First-principles data

GGA-PBEsol predicts that Ga2ZnGeO6 (P-6m2) has a unit cell volume (10 atoms) of 108.1 Å³.
PET-MAD-S 1.6 (machine-learned potential) gives VTaO5 (Cmmm) a volume of the conventional unit cell (28 atoms) of 479.1 Å³.
GGA-PBE gives cubic ZrBaO3 (Pm-3m) a unit-cell volume of 76.71 Å³, a number of formula units Z of 1 and a volume per atom of 15.34 Å³.
r2SCAN+U predicts that Ruddlesden–Popper Ti3Gd2Na2O10 has a volume of the unit cell (Z = 2) of 410.0 Å³.
r²SCAN gives Al5Ni2Zr (I4/mmm) a unit-cell volume of 231.0 Å³, a number of atoms in the cell of 16 and a volume per atom of 14.44 Å³.
SevenNet-l3i5 (machine-learned potential) gives PtNi3Pd2Si2 (Pm) a cell volume V of 103.9 Å³, a number of formula units Z of 1 and a volume per atom of 12.98 Å³.
PET-MAD-S 1.6 (machine-learned potential) gives AgLiCl2 (I41/amd) a cell volume V of 313.8 Å³, a number of formula units Z of 4 and a volume per atom of 19.61 Å³.
PET-OMAD-S (machine-learned potential) predicts that hexagonal WSi2 has a unit cell volume of 119.9 Å³ and a number of atoms in the cell of 9.